Calculated properties

PdNa3O4 (space group P2/c, no. 13) | r²SCAN | Pd magnetic moment: 0.26 Bohr magnetons